DFT results

crystal, symmetry, case, method, remark, formation energy [eV per atom]
K2H2S, I4/mmm, -, LDA, -, -0.76
Ca2PtRhSi2, P2_1/m, 2/2 superlattice, SG4, -, -0.84
Hf3VPt4, I4mm, -, GGA-PBEsol, -, -0.72
NaInSTe, Cc, -, HSE06, -, -0.85
BaYLiAg, I4/mmm, -, GGA-PBEsol, -, -0.07
KBaGdMo3O12, Cc, -, r2SCAN+U, -, -2.57
SnGe2Pb2, Imm2, -, GGA-PBEsol, -, 0.22
Ti4W2C3As3, C2/c, -, r²SCAN, -, -0.76
BaZnAs2, I4/mmm, -, r2SCAN+rVV10, -, -0.84
2-manganese tetraphosphide, -, -, rVV10, -, -0.33
Ti2Nb8Mo, C2/m, -, r²SCAN, -, -0.01
Ga4PAs2Bi, Amm2, -, PET-OMAD-S (machine-learned potential), -, -0.17
Co3Ni12Cu, P4/mmm, -, r²SCAN, -, 0.02
La3NSe2, C2/c, -, r2SCAN+rVV10, -, -1.97
CdGa2PbAs4, I-42m, -, HSE06, -, -0.23
TiWIrCu, Pm, -, r2SCAN+rVV10, doubtful: it includes the strain energy of another functional's geometry, -0.17